formula; space group; method; result
Tl2Li3I5; C2/m; MACE-MPA-0 (machine-learned potential); "conventional cell volume (Z = 2) 715.5 Å³; volume per atom 35.78 Å³"
MnCo3; No. 221; PET-OMat-S (machine-learned potential); "conventional cell volume 41.33 Å³; number of atoms in the cell 4"
titanium trifluoride; No. 221; DFT (PBEsol); "conventional cell volume 59.33 Å³; number of atoms in the cell 4"
tungsten tetraboride; No. 194; PBE+D3; conventional cell volume (10 atoms) 81.30 Å³
SnGeO2; No. 129; DFT (LDA); "conventional cell volume 119.2 Å³; number of formula units Z 2"
BeBrCl; No. 12; PBE+D3; conventional cell volume (12 atoms) 294.1 Å³
Co4P4SeS3; R3; PBE0-1/3; "conventional cell volume (hexagonal axes) 481.5 Å³; number of formula units Z 3; volume per atom 13.38 Å³"
La3Ga2Al4; C2/m; DFT (r2SCAN); "conventional cell volume 450.9 Å³; number of formula units Z 2"
BaAgSbSe3; No. 11; hybrid DFT (HSE06); "conventional cell volume 341.1 Å³; number of atoms in the cell 12"
Cs2RuBrCl5; No. 107; DFT (r2SCAN); conventional cell volume (18 atoms) 560.6 Å³
Cd5STe4; R3m; DFT (LDA); "conventional cell volume (hexagonal axes) 948.3 Å³; number of formula units Z 3"
NaLiZnS2; No. 156; WC; conventional cell volume (Z = 1) 89.99 Å³
Zr3TaSi2; Fmm2; DFT (PBEsol); conventional cell volume (Z = 4) 430.3 Å³
Ti2Pd2GaSb; No. 40; DFT (r2SCAN); "conventional cell volume 891.8 Å³; number of formula units Z 8"
A15 Nb3Pt; No. 223; PET-OMAD-S (machine-learned potential); "conventional cell volume 135.2 Å³; number of atoms in the cell 8; volume per atom 16.90 Å³"
Ca2HfTiO6; No. 127; DFT (PBEsol); "conventional cell volume (20 atoms) 238.9 Å³; volume per atom 11.94 Å³"